Calculated properties

1. melt-quenched amorphous O-In (40 at.% In, balance O), Cu in an interstitial position (Cu_i), site-averaged, EF at VBM, μ_Cu from fcc Cu: r2SCAN (remark: the same calculation in HSE06 failed its lab check; a learned potential made the glass) ΔHf of the defect, charge state +3 -2.34 eV, ΔHf of the defect, charge state +2 -2.06 eV, ΔHf of the defect, charge state +1 -0.80 eV
2. amorphous Si2N2O, interstitial Mg, mean over sites, Fermi level at the valence band's top, against hcp Mg: r2SCAN (remark: the same calculation in HSE06 failed its lab check in oxides; a learned potential made the glass) ΔHf of the defect, charge state +2 -3.16 eV, ΔHf of the defect, charge state +1 -1.23 eV, ΔHf of the defect, charge state 0 0.85 eV
3. melt-quenched amorphous O-Ge (33.3 at.% Ge, balance O), Zr incorporated on the Ge site (Zr_Ge), site-averaged, EF at the VBM, referenced to ω-Zr and elemental Ge: r2SCAN (remark: the same calculation in HSE06 failed its lab check; a learned potential made the glass) ΔHf of the defect, charge state +1 -4.76 eV, ΔHf of the defect, charge state 0 -4.92 eV, ΔHf of the defect, charge state -1 -0.70 eV
4. melt-quenched amorphous O-Zn-Sn (20 at.% Zn and 20 at.% Sn, balance O), P incorporated on the Sn site (P_Sn), site-averaged, EF at VBM, chemical potentials referenced to black P and gray Sn: r2SCAN (remark: the same calculation in HSE06 failed its lab check; a learned potential made the glass; only 3 of 6 sites gave a value) ΔHf of the defect, charge state -1 1.53 eV
5. melt-quenched amorphous O-W (25 at.% W, balance O), interstitial O (O_i), site-averaged, EF − E_VBM = 0, O2 molecules as the reservoir: HSE06 (remark: this method failed its lab check; a learned potential made the glass) ΔHf of the defect, charge state +1 -1.04 eV, ΔHf of the defect, charge state 0 1.02 eV, ΔHf of the defect, charge state -1 3.65 eV, ΔHf of the defect, charge state -2 5.14 eV
6. amorphous SrTiO3, interstitial Ag, mean over sites, Fermi level at the valence band's top, against fcc Ag: r2SCAN (remark: the same calculation in HSE06 failed its lab check; a learned potential made the glass) ΔHf of the defect, charge state +3 -1.27 eV, ΔHf of the defect, charge state +2 -0.93 eV, ΔHf of the defect, charge state +1 -0.56 eV, ΔHf of the defect, charge state 0 2.66 eV, ΔHf of the defect, charge state -1 5.85 eV